DFT results

GaAl$_2$B$_2$As$_5$ [R3m]
functional: DFT-r2SCAN
photon energy at which the absorption coefficient reaches 10 μm⁻¹: 2.551 eV
reflectance at 589 nm: 32.22 %
refractive index at 589 nm: 3.619
absorption index k at 589 nm: 0.159
refractive index at 193 nm: 1.623
absorption index k at 193 nm: 2.928

α-TeO$_2$ [P4$_1$2$_1$2], (001)-plane biaxial strain: +3%, cell clamped out of plane
functional: LAK
photon energy at which the absorption coefficient reaches 10 μm⁻¹: 3.865 eV
reflectance at 589 nm: 15.26 %
refractive index at 589 nm: 2.282
absorption index k at 589 nm: 0.000
refractive index at 193 nm: 1.828
absorption index k at 193 nm: 1.345
measured: unstrained TeO2 (P41212): refractive index 2.26 (at 633 nm)